Calculated properties

1. MoWO5 (space group Amm2): DFT (PBEsol) cell volume 182.6 Å³, number of atoms in the cell 14, volume per atom 13.05 Å³
2. TaNi2P2 (space group P-3m1, trigonal): r2SCAN meta-GGA cell volume (Z = 1) 66.97 Å³, volume per atom 13.39 Å³
3. Ra3In2O5Cl2 (space group I4/mmm, tetragonal): r2SCAN meta-GGA cell volume 478.6 Å³, number of atoms in the cell 24
4. SrHgO2 (space group P63/mmc, hexagonal): r2SCAN meta-GGA cell volume 161.8 Å³, number of atoms in the cell 8
5. Zr2Br5Cl3 (space group P1, triclinic): PET-OMat-S+D3(BJ) (machine-learned potential) cell volume (10 atoms) 309.0 Å³
6. CoNiSi (space group P-62m, hexagonal): DFT (PBE) cell volume 97.47 Å³, number of atoms in the cell 9
7. Pb4Se3S (space group Pm-3m, cubic): DFT-LDA cell volume 214.6 Å³, number of formula units Z 1
8. AgMgCdInTe4 (space group I-4, tetragonal): r²SCAN+rVV10 cell volume (Z = 2) 539.5 Å³
9. Na3CuTe2 (space group Pnma, orthorhombic): r²SCAN+rVV10 cell volume (24 atoms) 636.7 Å³
10. LiCaYMg3N4 (space group P3m1, trigonal): r²SCAN+rVV10 cell volume (10 atoms) 125.2 Å³
11. Rb2TaCl6 (space group Fm-3m, cubic): DFT (PBEsol) cell volume (36 atoms) 984.9 Å³
12. YNi4P3 (space group P4/mmm, tetragonal): r2SCAN meta-GGA cell volume (8 atoms) 104.6 Å³
13. CsYMnBr6 (space group P312, trigonal): r2SCAN meta-GGA cell volume 358.8 Å³, number of formula units Z 1, volume per atom 39.87 Å³
14. AgH4AsO4 (space group P2/m, monoclinic): PBE+D3(BJ) cell volume 99.65 Å³, number of formula units Z 1
15. Na2SrV4O12 (space group P4/nbm): DFT (PBEsol) cell volume (Z = 2) 556.0 Å³, volume per atom 14.63 Å³
16. HgVO3 (space group P1, triclinic): r²SCAN+rVV10 cell volume 140.4 Å³, number of atoms in the cell 10
17. CdHgZn2S4 (space group R3m): HSE06 hybrid DFT cell volume (hexagonal axes) 545.8 Å³, number of formula units Z 3
18. Hg6S2TeSe3 (space group P1, triclinic): DFT (PBEsol) cell volume (Z = 1) 341.7 Å³
19. Cs4ZnAsP (space group R3m, rhombohedral): DFT (PBEsol) cell volume (hexagonal axes, Z = 3) 888.2 Å³
20. Mg5Ag3 (space group I4/mcm, tetragonal): r2SCAN meta-GGA cell volume (Z = 4) 616.0 Å³, volume per atom 19.25 Å³
21. Pd4InGe (space group P-6m2, hexagonal): DFT (PBE) cell volume 97.42 Å³, number of atoms in the cell 6
22. NbSeS (space group Pm, monoclinic): r2SCAN meta-GGA cell volume 132.5 Å³, number of formula units Z 2
23. aluminium arsenate (space group C2221, orthorhombic): r2SCAN meta-GGA cell volume (Z = 4) 363.4 Å³
24. MgSn3O4 (space group P4mm, tetragonal): PBE+D3(BJ) cell volume 138.1 Å³, number of formula units Z 1, volume per atom 17.26 Å³